Pt3NiSe8 (R-3m) by r2SCAN+D3(BJ) => cell volume (hexagonal axes, Z = 3) 779.6 Å³
In3P2Sb (I4/mmm) by r2SCAN+SOC => cell volume (Z = 2) 280.7 Å³, volume per atom 23.39 Å³
Ta2Ti3CN4 (P3m1) by PBEsol => cell volume (Z = 1) 101.9 Å³
La4CoGa12 (Im-3m) by r2SCAN => cell volume (34 atoms) 693.9 Å³
Rb2SrMgBi2 (P-4m2) by PBE0 => cell volume 250.0 Å³, number of formula units Z 1
Ca3Ni4 (P-6m2) by r2SCAN => cell volume 281.3 Å³, number of atoms in the cell 14, volume per atom 20.09 Å³
RbGeI3 (Pm-3m) by r2SCAN+rVV10 => cell volume (Z = 1) 200.0 Å³, volume per atom 39.99 Å³
TiNb10 (C2/m) by r2SCAN => cell volume (Z = 2) 394.7 Å³